Computed values

Ba2 Mn1 O6 Ti1 in R-3m by r2SCAN+U => vibrational entropy (50 K) 15 J/(mol K), vibrational entropy (100 K) 54 J/(mol K), vibrational entropy (200 K) 139 J/(mol K), vibrational entropy (298 K) 210 J/(mol K), vibrational entropy (600 K) 363 J/(mol K), vibrational entropy (1000 K) 486 J/(mol K)